r2SCAN+rVV10 predicts that orthorhombic ZrOF2 (Pca2_1) has a nearest neighbours (Zr–O) of 2.03 Å and a nearest neighbours (Zr–F) of 2.07 Å.
r2SCAN+rVV10 gives monoclinic Cs3Ac2ScS6 (C2/m) a nearest neighbours (Sc–S) of 2.68 Å, a nearest neighbours (Ac–S) of 2.98 Å and a nearest neighbours (Cs–S) of 3.44 Å.
r2SCAN+rVV10 predicts that rhombohedral Sr2P (R-3m) has a nearest neighbours (Sr–P) of 3.01 Å.
DFT (r2SCAN) gives orthorhombic CaPdIn (Pnma) a nearest neighbours (Pd–In) of 2.78 Å and a nearest neighbours (Ca–Pd) of 3.10 Å.
DFT (r2SCAN) gives orthorhombic Cu2SbAs (Amm2) a nearest neighbours (Cu–As) of 2.48 Å, a nearest neighbours (Cu–Cu) of 2.50 Å and a nearest neighbours (Cu–Sb) of 2.58 Å.
DFT (r2SCAN) gives hexagonal ZrRhIn (P-62m) a nearest neighbours (Rh–In) of 2.68 Å and a nearest neighbours (Zr–Rh) of 2.88 Å.
r2SCAN+U predicts that monoclinic LiVF4 (P2/c) has a nearest neighbours (V–F) of 1.87 Å and a nearest neighbours (Li–F) of 1.99 Å.
DFT (r2SCAN) gives orthorhombic Ni2PdAs (Cmcm) a nearest neighbours (Ni–As) of 2.31 Å and a nearest neighbours (Pd–As) of 2.47 Å.
r2SCAN+U gives triclinic Cu6CoF12 (P-1) a nearest neighbours (Cu–F) of 1.90 Å and a nearest neighbours (Co–F) of 1.99 Å.
DFT (r2SCAN) predicts that orthorhombic CaPd5Au6 (Cmmm) has a nearest neighbours (Pd–Au) of 2.78 Å and a nearest neighbours (Ca–Au) of 2.93 Å.
DFT (r2SCAN) gives Y2Co3AlGe4 (P-4m2) a nearest neighbours (Co–Ge) of 2.29 Å, a nearest neighbours (Al–Ge) of 2.54 Å and a nearest neighbours (Y–Ge) of 3.06 Å.
r2SCAN+U gives triclinic Na10Mn2O9 (P-1) a nearest neighbours (Mn–O) of 1.77 Å and a nearest neighbours (Na–O) of 2.17 Å.